First-principles data

At the PET-OMat-S+D3(BJ) (machine-learned potential) level, CaMnF6 [C2/m, No. 12] shows an elastic Debye temperature of 358.7 K. At the DFT (PBEsol) level, Mg2PtAg [P4/mmm, No. 123] shows an elastic Debye temperature of 242.8 K. At the DFT (PBEsol) level, Cu2ZnZrSe4 [I-4, No. 82] shows an elastic Debye temperature of 184.5 K. At the PET-MAD-S 1.6 (machine-learned potential) level, In3Ga2P5 [Imm2] shows an elastic Debye temperature of 334.7 K. According to SevenNet-l3i5 (machine-learned potential), Cs3NaAu2As2 [Pm] has an elastic Debye temperature of 88.85 K. At the DFT (PBEsol) level, Cu2GeS3 [Imm2, No. 44] shows an elastic Debye temperature of 351.9 K. Experimentally, Cu2GeS3 (Cc) has a Debye temperature of 254 K (300 K). At the DFT (PBEsol) level, HfGeO4 [I41/amd] shows an elastic Debye temperature of 508.2 K. According to PET-OMAD-S (machine-learned potential), LiSrP [Cmcm, No. 63] has an elastic Debye temperature of 390.1 K. At the PET-MAD-S 1.6 (machine-learned potential) level, ZrWSn2Se6S2 [C2/m, No. 12] shows an elastic Debye temperature of 217.6 K. According to DFT (PBEsol), Ni3Ge2 [Pmma, No. 51] has an elastic Debye temperature of 447.9 K. At the PET-OMAD-S (machine-learned potential) level, SnSi6C3Ge4 [Imm2, No. 44] shows an elastic Debye temperature of 282.5 K. At the r2SCAN meta-GGA level, MnFe [P-6m2] shows an elastic Debye temperature of 665.1 K. According to DFT (PBEsol), Y2SnGe [C2/m] (2 + 2 superlattice) has an elastic Debye temperature of 312.5 K. At the DFT (PBEsol) level, V2WO8 [Cm, No. 8] shows an elastic Debye temperature of 467.8 K. At the HSE06 hybrid DFT level, MgSc2Au [P4/mmm, No. 123] shows an elastic Debye temperature of 328.2 K. At the MACE-MPA-0 (machine-learned potential) level, MgAgPdAl2 [P-1, No. 2] shows an elastic Debye temperature of 269.4 K.